Simulation summary

When Au2BaSSe3Sn in P1 (for T = 300 K) is calculated with r²SCAN+rVV10, the median velocity of phonons carrying heat along the best-conducting direction is 0.98 km/s and the median lifetime of heat-carrying phonons along the direction of highest thermal conductivity is 10 ps.
We ran r2SCAN meta-GGA on the (100) CCoLu surface in P21/c (ISPIN = 1) and found that its electron work function is 2.5 eV.
When Ge2ScTi2Y in P4mm is calculated with r2SCAN meta-GGA, the Ge 4s electron count per atom (filled states) is 1.4, the Ge 4s-band center vs. EF (occupied states) is -8.69 eV, the Ge 4p electron count per atom (filled states) is 3.4 and the Ge 4p-band center vs. EF (occupied states) is -2.48 eV.
When BiCa2Rh3 in R-3m is calculated with r2SCAN meta-GGA, the EFG tensor eigenvalue Vzz for Bi is -15.3 ×10²¹ V/m², the EFG asymmetry parameter η at the Bi site is 0.00, the Bi quadrupolar coupling constant CQ (absolute value) is 157 MHz and the position of the highest-frequency peak in the bismuth NQR spectrum is 26.1 MHz.
We ran r2SCAN meta-GGA on W2Rh4Pt3 in C2/m and found that its real part of the dielectric function at 633 nm is -10 and its imaginary part of the relative permittivity at 633 nm is 39.
When AuCuI4RbTl in C2 is calculated with HSE06 hybrid DFT, the mass per unit volume is 5.143 g/cm³, the mean nearest-neighbour distance is 2.789 Å, the a-axis lattice constant is 12.18 Å, the b-axis length is 9.076 Å, the length of lattice vector c is 8.466 Å and the conventional unit cell angle β is 133.1 deg.
When Nb2Ru3Zn in Cmmm is calculated with r2SCAN meta-GGA, the electronic DOS at the Fermi energy is 0.23 per eV per atom.
We ran the study of doping limits (r²SCAN, against HSE06's band edges) on BeS5Zn4 in I-4 and found that its n-type doping limit below the CBM is 0.57 eV.
We ran r2SCAN meta-GGA on a neutral In vacancy (site 1 of 2) in Zr12In3Ga in P4/mmm (32-atom cell) and found that its mean outward relaxation of the nearest neighbours around the defect is -0.018 Å and its maximum host-atom displacement is 0.045 Å.
We ran r²SCAN + spin-orbit coupling on electrons in BeCdS2 in P-4m2 and found that its max. power factor/τ (T = 300 K) is 2.0 ×10¹⁰ W/(m K² s), its max. power factor/τ (T = 600 K) is 5.6 ×10¹⁰ W/(m K² s) and its max. power factor/τ (T = 900 K) is 10 ×10¹⁰ W/(m K² s).
We ran r²SCAN+rVV10 on BrGeLaZn in R-3m and found that its Zn quadrupolar coupling constant CQ (absolute value) is 2.65 MHz, its position of the highest-frequency peak in the zinc NQR spectrum is 0.796 MHz, its EFG tensor eigenvalue Vzz for Ge is -0.096 ×10²¹ V/m², its EFG asymmetry parameter η at the Ge site is 0.00, its Ge quadrupolar coupling constant CQ (absolute value) is 0.454 MHz and its position of the highest-frequency peak in the germanium NQR spectrum is 0.076 MHz.
We ran DFT-LDA on Nb2Se3 in P21/m and found that its DOS within ~0.4 eV of EF is 0.497 states/eV per atom.
We ran r²SCAN+rVV10 on the Pm-3m TiRu(110)/Pnma CaTiO3(001) interface, coincidence cell 2 (remark: this method failed a lab check: work of separation) and found that its work of separation is 2.43 J/m2.
We ran mBEEF on NbW2Al in P4/mmm and found that its DOS within ~0.4 eV of EF is 0.736 states/eV per atom.
When Lu2O12Si3Sr3 in Ia-3d (site: Sr) is calculated with PBEsol, at the ground state's structure, the estimated EC − E_5d(Ce³⁺) is 0.83 eV.
When L12 FeNi3 is calculated with GGA-PBEsol, the ΔEf is -0.1 eV/atom.
We ran SCAN on Cd6PbTe7 in R3m (remark: doubtful: it includes the strain energy of another functional's geometry) and found that its ΔEf is -0.4 eV/atom.
When Fe31Si12 in P321 is calculated with r2SCAN meta-GGA, the magnetic moment per atom is 1.7 Bohr magnetons per atom.
When the 193Ir Mössbauer spectrum of Ca3Ga7Ir4 in C2/m is calculated with r2SCAN meta-GGA, the ⟨δ⟩ relative to Ir metal is 0.86 mm/s.
When MgTb2 in I4/mmm is calculated with r2SCAN meta-GGA, the bulk elastic modulus is 38 GPa.
We ran r2SCAN meta-GGA on RbTcF8 in P4/nmm and found that its electron effective mass mn* (density of states) is 18 mₑ, its Nc at room temperature is 1.9e+21 cm⁻³, its E_CB2 − E_CB1 is 0.00 eV, its effective hole mass is 31 mₑ, its valence-band density-of-states effective mass is 23 mₑ and its Nv at room temperature is 2.8e+21 cm⁻³.
When Co3Pb5Si in C2/m is calculated with r2SCAN meta-GGA, the maximum local magnetic moment is 1.13 μ_B, the net magnetization is 0.12 T, the magnitude of the spin polarisation P at the Fermi energy is 85 % and the E(lowest non-FM order) − E(FM) is 31 meV per magnetic atom.
We ran r²SCAN + spin-orbit coupling on RbVO(PO4) in P212121 and found that its spin part of the magnetisation is 0.09 T.
We ran r2SCAN meta-GGA on BaGaLaO4 in P212121 and found that its longitudinal e_max is 0.01 C m⁻², its max. longitudinal piezo coefficient d is 0.3 pC/N, its highest piezoelectric d constant for shear deformation is 2.6 pC/N, its hydrostatic charge coefficient dh (absolute value) is 0.0 pC/N, its largest longitudinal open-circuit electric field per unit uniaxial stress is 1.5 mV m/N and its largest electromechanical coupling k_t² is 0.0 %.
We ran HSE06 hybrid DFT on Ag2BaTe2 in Pnma and found that its computed VBM–CBM gap is 1.5 eV.
We ran r²SCAN+rVV10 with HSE06 band edges on Te_i in BiSb3Te6 in R-3m (growth conditions most conducive to defect formation) and found that its energy of defect formation with the Fermi level at the gap centre is 1.97 eV.
When the (100) surface of ScFeCo2Sb2 in Pmn21 (8.3 Å film) is calculated with BEEF-vdW, the DOS within ~0.2 eV of EF is 0.563 states/eV per atom, the DOS spin polarization near EF is 10.84 % and the maximum local spin moment is 2.626 μ_B.
When GaScTi in P4/nmm is calculated with PET-OMat-S (machine-learned potential), the Hill shear modulus is 32.31 GPa, the VRH-averaged elastic modulus E is 85.62 GPa, the single-crystal elastic constant C11 is 106.0 GPa, the single-crystal elastic constant C12 is 86.05 GPa, the single-crystal elastic constant C13 is 49.72 GPa and the single-crystal elastic constant C33 is 151.2 GPa.
When B_C (next to 1 Mo and 1 W) in C3La2MoW in Cm (16.7% B doping) is calculated with r²SCAN+SOC, the DOS within ~0.4 eV of EF is 0.507 states/eV per atom.
We ran r2SCAN meta-GGA on LaFe3 in R-3m (remark: metallic, and in good metals electrons carry most of the heat) and found that its B/G is 2.39, its speed of longitudinal sound waves is 4.13 km/s, its sound velocity vT (shear mode) is 2.14 km/s, its average speed of sound is 2.40 km/s, its θD is 278 K and its minimum phonon thermal conductivity is 0.71 W/m·K.
We ran r²SCAN+rVV10 on the P41212 SiO2(001)/P42/nmc ZrO2(001) interface and found that its work of separation is 2.95 J/m2, its shortest interfacial contact distance is 1.64 Å and its interface dipole Δ is 1.42 eV.
When the (010) surface of MgCd2STe2 in Imm2 (13.2 Å film) is calculated with HSE06 hybrid DFT, the computed minimum direct band gap is 2.269 eV.